Calculated properties

PBEsol gives MnFeZn4 in Immm a volume of 12.9 Å³/atom.